Computed values

compound	symmetry	case	method	remark	electron effective mass [m_0]	observed
MgSiO3	C2/m	-	GGA-PBEsol	-	0.42	-
Al2S3	R-3c	-	GGA-PBEsol	-	0.45	-
GaAlN2	R3m	+1.6% biaxial strain parallel to (0001), zero out-of-plane strain	rev-vdW-DF2	-	0.21	-
rock-salt CsF	Fm-3m	-	GGA-PBEsol	-	0.40	-
Ba4HfZr3O12	Im-3m	+2% biaxial strain in the (001) plane	GGA-PBE	-	0.48	-
3C-SiC	F-43m	[001], [110] shear strain component = +5.4%	PBE+D2	-	0.29	unstrained SiC (zincblende, F-43m): electron mass 0.31 m_e
NaLi2P	Fm-3m	-	WC	-	0.31	-
La2O2Te	I4/mmm	+1.5% (001) biaxial strain	GGA-PBEsol	doubtful	0.46	-